First-principles data

compound; symmetry; case; expt.; method; remark; result
AgTaF₆; P4₂/mcm, tetragonal; -; -; HSE; -; "electronic contribution to the dielectric constant 2.34; refractive index (RI) 1.53; birefringence magnitude 0.004; normal-incidence reflectivity from ε∞ 0.044; αe 8.65 Å³ per formula unit"
KAlSb₄; Pnma, orthorhombic; -; -; r2SCAN+rVV10; -; "electron DOS mass mde 0.34 mₑ; conduction-band effective DOS at 300 K 5.1e+18 cm^-3; energy difference between the first and second conduction bands 0.00 eV; hole effective mass mh* 0.33 mₑ; density-of-states mass md* for holes 0.46 mₑ; effective density of states in the valence band at 300 K 7.8e+18 cm^-3"
Pd₃Zn₇; C2/m, monoclinic; -; -; r²SCAN; -; "reflectivity (450 nm) 47 %; reflectivity (550 nm) 57 %; reflectivity (633 nm) 78 %; reflectivity (650 nm) 81 %"
LuAu₄; I4/mmm, tetragonal; -; -; HSE; -; formation energy per atom -0.48 eV per atom
SrCaO₄; C2, monoclinic; -; -; r²SCAN; -; average volume per atom 14.0 Å^3/atom
Zr₂Ni₂Zn₃; C2/m, monoclinic; -; -; r²SCAN; -; formation energy per atom -0.42 eV per atom
Immm Nb3B4(001) on P63/mmc Mo2GaC(10-10); -; -; -; r2SCAN+rVV10; -; "interface separation energy 3.72 J/m2; shortest interatomic distance across the interface 2.23 Å; ΔΦ (Nb₃B₄ relative to Mo₂GaC) -0.06 eV"
Ag₂InAlSe₄; I4̄, tetragonal; temperature: 600, bands: hse06, carriers: holes, doping: 19; -; strained cells' levels (r2SCAN, without spin-orbit coupling); -; deformation potential constant for holes 2.1 eV
GeSi₇; P4̄3m, cubic; at 600 K; -; r²SCAN; -; "upper cut-off frequency enclosing 50% of the integrated spectral thermal conductivity κ(ω) 81 cm-1; upper cut-off frequency enclosing 90% of the integrated spectral thermal conductivity κ(ω) 209 cm-1"
NpAsS; P4/nmm, tetragonal; +1% biaxial strain in the (001) plane; -; HSE; doubtful: the k-mesh, or the interpolation on it, may be too coarse; total magnetic moment per atom 1.25 μB per atom
hexagonal HfB₂(101̄1) with an orthorhombic ZrSi₂(001) overlayer; -; -; -; r2SCAN+rVV10; -; "interface separation energy 2.88 J/m2; shortest interatomic distance across the interface 2.05 Å; ΔΦ (ZrSi₂ relative to HfB₂) 0.08 eV"
ScAl₂CON; R3̄m, rhombohedral; -; -; r²SCAN; -; energy separation between the two highest valence bands 0.00 eV
ScCo₂Ge₂; I4/mmm, tetragonal; -; -; r²SCAN; -; "Co quadrupolar coupling constant CQ (absolute value) 15.0 MHz; highest NQR transition frequency for Co 3.22 MHz; germanium electric field gradient (Vzz) 4.92 ×10²¹ V/m²; germanium electric field gradient (EFG) asymmetry parameter 0.00; Ge quadrupolar coupling constant CQ (absolute value) 23.3 MHz; highest NQR transition frequency for Ge 3.88 MHz"
Pd₂Cu₂Sn; I4mm, tetragonal; -; -; r²SCAN; -; frequency of the lowest Γ-point optical mode (negative values denote imaginary frequencies) 82.42 cm-1
(H₃O)₂HfF₆; P3̄m1, trigonal; -; -; r2SCAN+rVV10; -; "mh* (ab plane) 36 mₑ; c-axis hole effective mass 10 mₑ"
Hf₂W₂C₃; C2/m, monoclinic; -; -; r²SCAN; -; "CIE L* 74; color coordinate a* 0.00; CIELAB b* (+ yellow, − blue) -1; chroma (C*ab) 1"
HgZn₂SSe₂(010); Cm, monoclinic; 4.0 Å film; -; WC; -; surface ionization potential 5.72 eV
LiFeP; P4/nmm, tetragonal; -; -; r²SCAN; -; "average QTAIM atomic volume of Li 3.6 Å^3; average QTAIM atomic volume of Fe 11.7 Å^3; average QTAIM atomic volume of P 26.6 Å^3"
TiTaN; P4/mmm; -; -; r²SCAN; -; "plasma energy 4.14 eV; vF,rms 5.08 ×10⁵ m/s; bulk resistivity × electron mean free path 15.4 ×10⁻¹⁶ Ω m²; lowest free-carrier plasma energy 3.75 eV; largest principal plasma frequency 4.33 eV; best-axis ρλ 14.9 ×10⁻¹⁶ Ω m²"
C3H5N9; P-1; +1.5% biaxial strain in the (001) plane; -; r2SCAN+D3(BJ); -; CBM effective mass 2.40 mₑ
Hf₂Mn; I4/mmm, tetragonal; -; -; r²SCAN; -; "near-Fermi-level density of states (DOS, window half-width ≈ 0.2 eV) 1.138 states/eV per atom; average vF 2.791 10⁵ m/s"
SrPtCu; Imma, orthorhombic; -; -; r²SCAN; -; "shear modulus of elasticity 37.8 GPa; E 100 GPa; Poisson coefficient 0.32; density 10 g/cc; B 94.9 GPa; universal anisotropy index A^U 0.32"
ZrNCl; R-3m; -; -; r2SCAN+rVV10; -; formation energy per atom -2.19 eV per atom
Eu₂MgH₆; P3̄m1, trigonal; -; -; r²SCAN; has imaginary modes; "wavenumber of the most imaginary phonon mode -329 cm-1; highest phonon frequency ω_max 1331 cm-1"
glassy Hf₀.₄₇Si₀.₃₉Al₀.₁₄Ox; -; -; -; r²SCAN; a learned potential made the glass; low-frequency dielectric constant 10.511
Fe3Al; Immm; -; Fe3Al (Fm-3m): resistivity = 80 μΩ cm; GGA-PBEsol; -; electron-phonon resistivity at 300 K 25.0 uOhm cm
double perovskite Sr₂InTaO₆; -; F substituting for O (F_{O}), site 4e at 0.19 0.02 0.26, in the growth that favours it most; -; r2SCAN with HSE06 band edges; further charges may be stable; formation energy with the Fermi level at midgap 0.34 eV
ThSi2-type YSi₂; -; -; density = 4.39 g/cm³ (tetragonal, theoretical density); GGA-PBEsol; -; "density 4.30 g/cc; E_hull (compound itself excluded from the hull) 67 meV/atom; density of states at the Fermi energy 0.45 per eV per atom"
CuInBr₄; I4̄, tetragonal; -; -; GGA-PBEsol; -; CBM effective mass 0.34 mₑ
MgFePd₁₄; P4/mmm, tetragonal; -; -; HSE; -; theoretical band-gap energy 0.00 eV
C₁₆H₂₄Cl₂N₂O₄; P1̄, triclinic; -; -; r2SCAN+rVV10; -; "elastic constant C44 16.2 GPa; elastic constant C55 10.0 GPa; elastic constant C66 14.3 GPa; elastic constant C14 0.8 GPa; elastic constant C15 2.5 GPa; elastic constant C16 2.0 GPa"
Cd12Zn4TeS15; R3m; -; -; r2SCANh; -; "theoretical Eg (with SOC) 2.07 eV; density 4.75 g/cc; E_hull (compound itself excluded from the hull) 25 meV/atom"